DFT (r2SCAN) run on TiNiGa [I4mm] finished: density of states within about 0.2 eV of the Fermi energy = 0.862 states/eV per atom, average band velocity magnitude at E_F = 2.773 10⁵ m/s, orientationally averaged unscreened plasma frequency = 3.920 eV, ab-plane unscreened plasma frequency = 3.566 eV, ħω_p,c = 4.547 eV, orientation-averaged ρλ product = 11.86 10⁻¹⁶ Ω m²
DFT (r2SCAN) run on ZnSnAs2 [P-4m2], on the lattice of ZnSnP2 finished: computed E_g^dir = 0.612 eV [experiment: unstrained ZnSnAs2 (I-42d): band gap = 0.67 eV]
r²SCAN+U run on Ca2CrO4Cl [Pbcm] finished: E above hull = 0.0 meV atom⁻¹, D_calc = 3.17 g/cm³
DFT (r2SCAN) run on Mg3Ge2 [P43212] finished: absorption cross section per unit volume of a small sphere in water from 400 to 700 nm = 9.5 μm²/μm³, absorption cross section per unit volume of a small sphere in water from 700 to 1350 nm = 3.0 μm²/μm³
DFT (r2SCAN) run on BiTiSbO6 [P-31c] finished: average Bader volume per Bi atom = 17.9 Å³, average Bader volume per Ti atom = 6.8 Å³, average Bader volume per Sb atom = 8.9 Å³, average Bader volume per O atom = 14.0 Å³
DFT (r2SCAN) run on Ca6Pt2Au [Immm] finished: worst-axis ρ_0λ = 30.0 ×10⁻¹⁶ Ω m²
DFT (r2SCAN) run on low-temperature magnesium nickel hydride finished: elastic tensor component C11 = 98.2 GPa, elastic tensor component C12 = 29.0 GPa, elastic tensor component C13 = 26.6 GPa, elastic tensor component C22 = 126 GPa, elastic tensor component C23 = 35.3 GPa, elastic tensor component C33 = 119 GPa
DFT (r2SCAN) run on LaCeCu2Ge2 [P-3m1] finished: perceptual lightness L* = 72, CIELAB a* (+ red, − green) = 3, CIELAB b* = 5, C* (CIELAB color) = 6